Na2UO4 [Pbam] was studied in r2SCAN+SOC, where its 900 K intrinsic carrier concentration equals 1.5e+16 per cm³.